Calculated properties

| Crystal | Space group | Theory | Result |
|---|---|---|---|
| rhombohedral LaOF | - | optB86b-vdW | cell volume (hexagonal axes) 300.2 Å³; number of formula units Z 6; volume per atom 16.68 Å³ |
| CoGe | Pm-3m, No. 221 | r2SCAN meta-GGA | cell volume (2 atoms) 24.30 Å³ |
| Ba2CuZn | R3m, No. 160 | PET-OMat-S (machine-learned potential) | unit cell volume (hexagonal axes) 462.4 Å³; number of formula units Z 3; volume per atom 38.53 Å³ |
| NdMo2O7 | Pnma, No. 62 | r2SCAN meta-GGA | unit-cell volume 510.4 Å³; number of atoms in the cell 40 |
| ZrAgAu | P-6m2 | r2SCAN meta-GGA | unit cell volume 55.53 Å³; number of atoms in the cell 3; volume per atom 18.51 Å³ |
| beta-Sn | I41/amd | MS0 | conventional cell volume (4 atoms) 107.4 Å³ |
| CrWMoC2 | R3m | DFT (PBE) | unit cell volume (hexagonal axes, 15 atoms) 164.8 Å³ |
| NbW3S8 | Pmm2, No. 25 | GFN1-xTB (tight binding) | unit cell volume (Z = 1) 202.7 Å³ |